According to r²SCAN, the (010) Pd2Ta surface [Immm] (5.8 Å slab) has an electronic density of states near the Fermi level (within about 0.2 eV) of 0.955 states/eV per atom.